DFT results

1. Al1 Ga2 In1 Mn2 (Cm): DFT (r2SCAN) (remark: another spin order may be lower) total magnetic moment 4.57 μB/formula unit
2. Hf2 Li6 Mg1 N8 Zr2 (R-3m): DFT (r2SCAN) magnetic moment per formula unit 0.00 μB
3. Pt5 Te8 (P-3m1): r2SCAN+rVV10 net moment per formula unit 0.00 μB
4. Cu1 Ga16 Pb7 Se16 Te16 (C2): DFT-PBEsol total magnetic moment 0.00 μB per formula unit
5. Mg1 Pt1 (Pm-3m): DFT (r2SCAN) net magnetic moment per f.u. 0.00 μ_B
6. Fe2 Ge1 Rh3 (P-3m1): DFT (LDA) (remark: another spin order may be lower) magnetic moment 7.28 μB per formula unit
7. Ir1 Ni1 Sn1 Ti1 (I-4m2): DFT-PBEsol (remark: another spin order may be lower) net magnetic moment per f.u. 0.93 μ_B
8. Bi2ScGaO6 (R3): DFT (r2SCAN) net magnetic moment per f.u. 0.00 μ_B
9. Al2 Cu2 Ti1 Zr1 (I-42d): DFT (r2SCAN) total spin moment 0.00 μB/formula unit
10. Ba3 Mn2 O7 (I4/mmm): r2SCAN+U net moment 0.00 μB/formula unit
11. B9 Mg2 N9 Na4 Se16 Sn6 (P3m1): r2SCAN+rVV10 net moment 0.00 μB/formula unit
12. Ge1 Mn6 Zn1 (P-6m2): BEEF-vdW (remark: another spin order may be lower) net moment per formula unit 6.84 μB
13. Cr3Ir (Pm-3n): RPBE (remark: in its own antiferromagnetic order) total spin moment 0.00 μB per formula unit
14. Mn2 O5 P1 (C2/c): r2SCAN+U+rVV10 net magnetic moment per f.u. 0.00 μ_B
15. W2Si3O12 (C2/c): DFT (r2SCAN) magnetic moment per formula unit 0.00 μB
16. L12 Ni3Fe (Pm-3m): DFT-PBEsol magnetic moment 4.74 μB/formula unit